Ti3Ru4Ta (Pmmm)
functional: MACE-MPA-0 (machine-learned potential)
conventional cell volume (Z = 1): 118.9 Å³

Heusler Ni2NbGa (Fm-3m)
functional: MACE-MPA-0 (a learned potential that was trained on PBE), at its own relaxed structure and not DFT's
unit cell volume: 215.7 Å³
number of formula units Z: 4